Cu8SiS6 [Pmn21]
functional: r2SCANh
volume of the unit cell (30 atoms): 465.0 Å³

AlMo [I41/amd]
functional: PBEsol+SOC
volume of the unit cell (8 atoms): 117.8 Å³
volume per atom: 14.72 Å³

Sn4AgRu2 [R-3m]
functional: r2SCAN
cell volume (hexagonal axes, Z = 3): 448.9 Å³
volume per atom: 21.37 Å³

ferric phosphate-II
functional: r2SCAN
volume of the unit cell (24 atoms): 259.4 Å³
volume per atom: 10.81 Å³

Ru5VHoGe2 [P4/mmm]
functional: PBE
unit cell volume: 142.2 Å³
number of formula units Z: 1

Zn2HgSe3 [Immm]
functional: PBEsol
cell volume (Z = 2): 239.4 Å³

LiLa3MgO6 [R-3c]
functional: r2SCAN
cell volume (hexagonal axes): 858.0 Å³
number of formula units Z: 6

Mn4Mg2S5Se [P3m1]
functional: PBE
cell volume V: 278.1 Å³
number of formula units Z: 1

RhPb [P6/mmm]
functional: r2SCAN
unit-cell volume: 126.5 Å³
number of formula units Z: 3
volume per atom: 21.08 Å³

WMoSTe2Se [Pm]
functional: PET-OMat-S+D3(BJ) (machine-learned potential)
unit cell volume: 132.2 Å³
number of atoms in the cell: 6

Ni2SiGe [Fm-3m]
functional: MACE-MPA-0 (machine-learned potential)
cell volume V: 195.3 Å³
number of formula units Z: 4

Sn7Ge7Si2 [P3m1]
functional: PBEsol
unit cell volume: 438.1 Å³
number of formula units Z: 1